Computed values

r2SCAN run on Np1 S1 Sb1 [No. 129] finished: cell volume V (6 atoms) = 149.2 Å³
r2SCAN run on Li6 O4 Zn1 [No. 137] finished: volume of the conventional unit cell (22 atoms) = 194.5 Å³, volume per atom = 8.840 Å³
r2SCAN run on Fe5 Hf3 Mn3 Ta1 [No. 156] finished: unit cell volume = 172.9 Å³, number of atoms in the cell = 12
HISS run on BaRu2GeAs [I4mm] finished: unit cell volume (10 atoms) = 206.8 Å³
PBE0 run on Cr1 Ga15 O48 Si16 [No. 8] finished: conventional cell volume = 1832 Å³, number of atoms in the cell = 160
HSE06 run on F6 Ga1 Hg1 Rb1 [No. 149] finished: unit cell volume = 167.6 Å³, number of formula units Z = 1
r2SCAN run on Ba3 Si16 Sr5 [No. 6] finished: unit-cell volume = 661.9 Å³, number of formula units Z = 1
optB86b-vdW run on PbBr2 [Cmce] finished: volume of the conventional unit cell (Z = 4) = 427.6 Å³